DFT results

TlScW2O8 [#164] by r²SCAN+rVV10 -> unit cell volume (12 atoms) 213.0 Å³
Sr2PdAl [#160] by r2SCAN -> unit cell volume (hexagonal axes) 414.7 Å³, number of atoms in the cell 12
CrSnS2 [#11] by r²SCAN+rVV10 -> volume of the conventional unit cell (Z = 2) 164.3 Å³
B31 NiSi by LDA -> cell volume V (8 atoms) 91.97 Å³
Hf4PdAl [I422] by mBEEF -> cell volume V 230.4 Å³, number of formula units Z 2
Cd4Cl3FAt4 [#121] by r²SCAN+rVV10+SOC -> cell volume V (Z = 2) 690.8 Å³
CdO [#176] by r2SCAN -> cell volume V (Z = 6) 235.9 Å³, volume per atom 19.66 Å³
Cs3NaTe2 [Cmcm] by r2SCAN -> volume of the unit cell 1212 Å³, number of atoms in the cell 24, volume per atom 50.49 Å³
Sr2TaNbN2O4 [#79] by MACE-MPA-0+D3(BJ) (machine-learned potential) -> cell volume 266.7 Å³, number of formula units Z 2, volume per atom 13.34 Å³
wurtzite GaP [P63mc] by PBEsol -> unit-cell volume 80.29 Å³, number of atoms in the cell 4
Ga2PAs [#8] by PBEsol+D3(BJ) -> cell volume V 508.8 Å³, number of formula units Z 6, volume per atom 21.20 Å³
ScRh2NiC [P4/mmm] by PBEsol -> unit cell volume 63.05 Å³, number of formula units Z 1
YZrInGa [#216] by MACE-MPA-0 (machine-learned potential) -> unit cell volume 368.7 Å³, number of atoms in the cell 16
AgCuSn4 [#123] by HSE06 -> conventional cell volume 143.7 Å³, number of formula units Z 1
CuTiS3 [Pnma] by r2SCAN -> unit cell volume (Z = 4) 383.0 Å³
C15 HfZn2 [#227] by PBEsol -> volume of the unit cell (Z = 8) 378.2 Å³